First-principles data

CuRh(SO₄)₂ in C2/m was studied in hybrid DFT (HSE06), where its max abs(m) in Cu atomic spheres equals 0.28 Bohr magnetons and its max abs(m) in Rh atomic spheres equals 0.26 Bohr magnetons.

Within hybrid DFT (HSE06), K2UCl5 in Pnma is found to have a max abs(m) in U atomic spheres of 2.73 Bohr magnetons.

Within hybrid DFT (HSE06), Sr₅(AsO₄)₃(O₂) in P6₃/m is found to have a max abs(m) in O atomic spheres of 0.34 Bohr magnetons.

Within hybrid DFT (HSE06), MgMn(SeO₄)₂ in I4̄m2 is found to have a max abs(m) in Mn atomic spheres of 4.34 Bohr magnetons.

Within hybrid DFT (HSE06), FeNpO₄ in P2₁/c is found to have a max abs(m) in Fe atomic spheres of 3.48 Bohr magnetons and a max abs(m) in Np atomic spheres of 1.07 Bohr magnetons.

CsRbTcO4 in P21/m was studied in hybrid DFT (HSE06), where its max abs(m) in Tc atomic spheres equals 0.42 Bohr magnetons.

Within hybrid DFT (HSE06), Ag₂(O₂)F₃ in P1̄ is found to have a max abs(m) in O atomic spheres of 0.52 Bohr magnetons, a max abs(m) in Ag atomic spheres of 0.23 Bohr magnetons and a max abs(m) in F atomic spheres of 0.15 Bohr magnetons.

Co₂Mn(PO₄)₂ in P2₁/c was studied in hybrid DFT (HSE06), where its max abs(m) in Mn atomic spheres equals 4.25 Bohr magnetons and its max abs(m) in Co atomic spheres equals 2.57 Bohr magnetons.

Fr2Rh3Se4 in Fmmm was studied in hybrid DFT (HSE06), where its max abs(m) in Rh atomic spheres equals 0.76 Bohr magnetons and its max abs(m) in Se atomic spheres equals 0.10 Bohr magnetons.

KNiH₉C₂O₁₀ in P1̄ was studied in hybrid DFT (HSE06), where its max abs(m) in Ni atomic spheres equals 1.74 Bohr magnetons.

dipotassium hexabromoniobate (K₂NbBr₆) in P2₁/c was studied in hybrid DFT (HSE06), where its max abs(m) in Nb atomic spheres equals 0.70 Bohr magnetons.

Within hybrid DFT (HSE06), Fe₃(PO₄)₂(OH)₃ in Pbcn is found to have a max abs(m) in Fe atomic spheres of 4.05 Bohr magnetons.

Within hybrid DFT (HSE06), ZnFeGe₂O₆ in P2₁/c is found to have a max abs(m) in Fe atomic spheres of 3.46 Bohr magnetons.

Mn2FeF8 in I-42m was studied in hybrid DFT (HSE06), where its max abs(m) in Fe atomic spheres equals 4.02 Bohr magnetons and its max abs(m) in Mn atomic spheres equals 3.78 Bohr magnetons.

Within hybrid DFT (HSE06), SrCeInCl₆ in P3̄1c is found to have a max abs(m) in Ce atomic spheres of 0.98 Bohr magnetons.

Within hybrid DFT (HSE06), Ba2GaTe in Cmcm is found to have a max abs(m) in Ga atomic spheres of 0.17 Bohr magnetons.